Simulation summary

When Rb3Ta3O6(BO3)2 (space group P-62m) is calculated with DFT-r2SCAN, the magnetic moment per atom is 0.0 μB/atom.
We ran r²SCAN+U on Co<sub>8</sub>(BO<sub>4</sub>)(PO<sub>4</sub>)<sub>3</sub>F<sub>4</sub> (space group P1) and found that its magnetic moment per atom is 0.0 μB/atom.